First-principles data

According to r2SCAN+rVV10, the (001) KMnAs surface (P4/nmm, no. 129) (K termination above As, from the bulk band edges) (remark: The ionisation energy lies outside the usual range, so it may be wrong) has a surface ionization energy of 1.63 eV.
At the HSE06+D3(BJ) level, a 2D form of Hf<sub>5</sub>S<sub>8</sub>Se<sub>2</sub> (C2/m, no. 12) (layer count 2) shows a surface ionization energy of 6.69 eV.
According to DFT-r2SCAN, the (110) kesterite Cu<sub>2</sub>BeSnSe<sub>4</sub> surface (Se termination above CuSn, from the bulk band edges) has a surface ionization energy of 5.29 eV.
According to DFT-r2SCAN, the (100) SnGe<sub>2</sub>Si surface (I-42d, no. 122) has a surface ionization energy of 5.02 eV.
At the r2SCAN+U+rVV10 level, the (110) surface of NbMo2O6 (P42nm) shows a surface ionization energy of 5.54 eV.
At the DFT-r2SCAN level, the (100) Cu<sub>2</sub>GeSSe<sub>2</sub> surface (Cmc2<sub>1</sub>, no. 36) (17.3 Å slab) shows a surface ionization energy of 4.93 eV.
According to r2SCAN+rVV10, the (100) BaCu<sub>2</sub>Te<sub>2</sub> surface (Pnma, no. 62) (Ba termination above Te, from the bulk band edges) has a surface ionization energy of 3.53 eV.
According to DFT-r2SCAN, the (111) Sc<sub>3</sub>InO<sub>6</sub> surface (Ia-3, no. 206) has a surface ionization energy of 6.46 eV.
At the DFT-r2SCAN level, the (001) K<sub>4</sub>OI<sub>2</sub> surface (I4/mmm, no. 139) shows a surface ionization energy of 3.18 eV.
At the DFT-HSE06 level, the (013) surface of In2SiF6 (Fmmm) (ending in In over F, F and SiF2, from the bulk band edges) shows a surface ionization energy of 5.80 eV.
At the r2SCAN+rVV10 level, the (1-11) C<sub>18</sub>H<sub>20</sub>CuN<sub>4</sub>O<sub>6</sub> surface (P-1, no. 2) (H termination above OH<sub>4</sub>, from the bulk band edges) shows a surface ionization energy of 5.54 eV.
At the r2SCAN+U level, the (100) CrGeSbO<sub>6</sub> surface (P4<sub>2</sub>nm, no. 102) (3 O termination above CrGeSb, from the bulk band edges) shows a surface ionization energy of 7.93 eV.
At the r2SCAN+U level, the (010) Mg<sub>3</sub>VO<sub>4</sub> surface (Cmmm, no. 65) (MgVO<sub>2</sub> termination above Mg<sub>2</sub>O<sub>2</sub>, from the bulk band edges) shows a surface ionization energy of 2.29 eV.
At the DFT-r2SCAN level, the (0001) AlNbO<sub>3</sub> surface (P-6m2, no. 187) shows a surface ionization energy of 4.93 eV.
At the r2SCAN+U+rVV10 level, the (10-12) surface of TlMn2Cl6 (P-31m) shows a surface ionization energy of 6.55 eV.
According to DFT-r2SCAN, the (010) orthorhombic CdP<sub>2</sub> surface (P termination above Cd, from the bulk band edges) has a surface ionization energy of 5.20 eV.
At the DFT-HSE06 level, the (010) Cu<sub>2</sub>CdSiSe<sub>3</sub>S surface (Cm, no. 8) (Cu termination above Se, from the bulk band edges) shows a surface ionization energy of 6.02 eV.
According to DFT-r2SCAN, the (100) surface of Si11As4 (F-43m) has a surface ionization energy of 4.87 eV.
According to DFT-r2SCAN, the (010) surface of LiGe2P3 (Cmc21) has a surface ionization energy of 5.28 eV.
At the DFT-r2SCAN level, the (010) RbGeB<sub>3</sub>O<sub>7</sub> surface (Pna2<sub>1</sub>, no. 33) shows a surface ionization energy of 6.31 eV.
At the DFT-HSE06 level, the (210) B1 CaS surface (half a plane of CaS termination above CaS, from the bulk band edges) shows a surface ionization energy of 5.47 eV.
According to DFT-r2SCAN, the (10-14) SrZr(BO<sub>3</sub>)<sub>2</sub> surface (R-3, no. 148) (O termination above O and SrZrB<sub>2</sub>O<sub>2</sub>, from the bulk band edges) has a surface ionization energy of 6.96 eV.
According to r2SCAN+rVV10, the (0001) AgScP<sub>2</sub>Se<sub>6</sub> surface (P-31c, no. 163) (3 Se termination above P, from the bulk band edges) has a surface ionization energy of 5.85 eV.
At the DFT-HSE06 level, the (311) surface of DyPtSb (F-43m) (ending in half a plane of Dy over Sb, from the bulk band edges) (remark: 4f levels left out) shows a surface ionization energy of 3.17 eV.
According to DFT-r2SCAN, the (10-11) SrIr<sub>2</sub>P<sub>2</sub> surface (P3<sub>2</sub>21, no. 154) (half a plane of Ir termination above P, Ir and P, from the bulk band edges) has a surface ionization energy of 4.22 eV.
At the DFT-HSE06 level, the (001) Li<sub>2</sub>Cu<sub>2</sub>TeO<sub>6</sub> surface (C2/m, no. 12) (half a plane of Li termination above 2 O, pattern: 2 of 2 that end so, from the bulk band edges) shows a surface ionization energy of 5.59 eV.
According to DFT-r2SCAN, the (111) surface plane of zincospiroffite (Zn<sub>2</sub>Te<sub>3</sub>O<sub>8</sub>) has a surface ionization energy of 6.53 eV.
According to MS-B86bl, the (100) AgCd<sub>2</sub>GaO<sub>4</sub> surface (I-42m, no. 121) (12.8 Å slab) has a surface ionization energy of 6.36 eV.
At the DFT-PBEsol level, the (11-20) surface of UBi2O6 (P-3m1) (5.8 Å film) shows a surface ionization energy of 5.85 eV.
According to DFT-HSE06, the (010) SrCaZnSb<sub>2</sub> surface (Cmc2<sub>1</sub>, no. 36) (Sr termination above Sb, from the bulk band edges) has a surface ionization energy of 2.67 eV.
At the DFT (LDA) level, the (11-20) surface of Mg2Zn3SSe4 (R3m) (8.0 Å film) shows a surface ionization energy of 6.04 eV.
At the DFT-r2SCAN level, the (11-21) LiEu<sub>4</sub>(CN<sub>2</sub>)<sub>3</sub>I<sub>3</sub> surface (P6<sub>3</sub>/mmc, no. 194) (N termination above C (out of LiC<sub>3</sub>) and N, from the bulk band edges) shows a surface ionization energy of 2.87 eV.